Computed values

Crystal  Space group  System  Method  Remark  Result
LiSc2SnO  P4/mmm  -  r2SCAN  -  unscreened Drude plasma energy 2.94 eV; unscreened plasma energy (minimum over polarisation directions) 2.83 eV; energy of the lowest plasmon mode 8.62 eV; solar absorptance of an opaque sample 59 %; daylight transmittance of a 10 nm film 36 %; hyperbolic spectral bandwidth Δ(ħω) 0.00 eV
Bi2Ti4O11  C2/c  O vacancy, site 8f at 0.18 0.26 0.72, in the growth that favours it most  r2SCAN with HSE06 band edges  further charges may be stable  E_f(q = +2, EF = E_VBM) -3.85 eV; E_f(q = +1, EF = E_VBM) -0.81 eV; E_f(q = 0, EF = E_VBM) 1.51 eV